## MgCd₃SeTe₃ (space group Amm2, #38), S dopant on a Se site, 1 of 4 replaced
hybrid DFT (HSE06) results
remark: doubtful: it includes the strain energy of another functional's geometry
substitution energy: 0.2 eV

## Y₄Bi₂Sb (space group I4̄2d, #122)
r2SCAN+rVV10 results
shear modulus: 32.7 GPa
Young's modulus: 84.0 GPa
Poisson ratio: 0.29
density: 7.38 g/cm³
hydrostatic bulk modulus: 65.2 GPa
universal anisotropy index: 0.29

## CaLa₂Zn₄Si₄ (space group Immm, #71)
DFT (r2SCAN) results
shear modulus: 55.1 GPa
Young's modulus: 134 GPa
Poisson ratio: 0.22
density: 5.17 g/cm³
hydrostatic bulk modulus: 79.1 GPa
universal anisotropy index: 0.24

## C8H14N2O2 (space group P-1)
r2SCAN+rVV10 shifted to the HSE06 gap results
onset of direct absorption at 1 per μm: 4.30 eV
calculated onset above band gap: 0.03 eV
onset of direct absorption at 10 per μm: 4.34 eV
direct absorption at 589 nm: 0.00 per μm
efficiency of an ideal solar cell 0.5 μm thick by direct absorption: 0.0 %

## BaZrN₂ (space group P4/nmm, #129), calculated at 300 K
DFT (r2SCAN) results
cubic forces at classical thermal displacements percent of harmonic: 14
four phonon percent of heat carrying phonons scattering: 12
tunnelling percent of conductivity: 4

## U2Ta6O19 (space group Cmcm)
r2SCAN+U results
other spins edge below the valence band top: 2.19 eV
other spins edge above the conduction band bottom: 0.11 eV

## C₉H₇NO₄Zn (space group C2/c, #15), O vacancy defect, 8f site, fractional coordinates 0.06, 0.1, 0.57
r2SCAN+rVV10 with HSE06 band edges results
zero phonon line (electron capture at charge +1): 2.68 eV
relaxation energy (electron capture at charge +1): 1.46 eV
mean phonon energy (electron capture at charge +1): 67 meV
classical barrier to nonradiative capture (electron capture at charge +1): 0.25 eV
emission peak if radiative (electron capture at charge +1): 1.22 eV
emission width at 300 K (electron capture at charge +1): 0.79 eV

## calcium metaborate (space group Pbcn, #60)
DFT (r2SCAN) results
static dielectric constant: 7